Crystal, Space group, Case, Theory, Result
Bi2WO6, Pca21, interstitial O, r2SCAN with HSE06 band edges, unpaired electron count at charge +2 0.00; unpaired electron count at charge +1 1; unpaired electron count at charge 0 0.00; unpaired electron count at charge -2 0.00
triclinic SrFeF₆ (strontium iron fluoride), P1̄, -, r2SCAN+U, second-order elastic constant C11 91.1 GPa; second-order elastic constant C12 50.1 GPa; second-order elastic constant C13 26.7 GPa; second-order elastic constant C22 63.8 GPa; second-order elastic constant C23 36.1 GPa; second-order elastic constant C33 68.7 GPa